crystal & space group & system & functional & remark & cell volume per atom [Å³ per atom] \\
\hline
Bi$_2$Ga$_2$Al$_2$O$_9$ & Pbam & - & r2SCAN meta-GGA & - & 12.4 \\
Ba$_2$Pt$_3$CuSb$_4$ & P$\bar{4}$m2 & - & r2SCAN meta-GGA & - & 24.2 \\
NaSnP & P3m1 & - & r2SCAN+rVV10 & - & 25.3 \\
Nb$_3$V$_3$Fe$_2$ & C2/m & - & PET-OMat-S (machine-learned potential) & - & 14.5 \\
Hf4AuZn3 & Pmm2 & - & r2SCAN meta-GGA & - & 18.5 \\
Sr$_4$Ti$_3$O$_{10}$ & I4/mmm & biaxial ε$_∥$ = +1%, (001) plane & PET-OMAD-S (machine-learned potential) & - & 12.6 \\
HfCoNiSi3 & R3m & -0.5% biaxial strain in the (0001) plane & TM & - & 14.2 \\
Ti$_2$NbCoSi$_4$ & Pmmm & - & MACE-MPA-0 (machine-learned potential) & doubtful: it relaxed to a cell whose proportions differ from the given one's by over 8% & 14.3 \\